Q: What does r2SCAN+rVV10 give for NaPb$_{2}$BiSe$_{4}$ (sodium lead bismuth selenide) (space group P2/m, #10)?
A: The average Bader volume of Na is 9.3 Å^3, the average Bader volume of Pb is 25.3 Å^3, the average Bader volume of Bi is 24.2 Å^3 and the average Bader volume of Se is 33.6 Å^3.

Task: estimate the HSE06 result for the (110) surface of Sr$_{2}$Ca$_{2}$In$_{2}$N (strontium calcium indium nitride) (space group I4$_{1}$/amd, #141) (3.6 Å film).
Answer: work function 2.33 eV